DFT results

Crystal; Symmetry; System; Method; Theoretical smallest direct gap [eV]
Y3ScO6; R-3; -; DFT-HSE06; 6.202
Ag3AsO3; R3c; (0001) in-plane biaxial strain of +0.75%; DFT (LDA); 2.157
ordered CdS0.5Se0.5; P3m1; -; optB86b-vdW; 0.616
InGa6As7; R3m; (0001) in-plane biaxial strain of -0.8%; DFT-HSE06; 0.992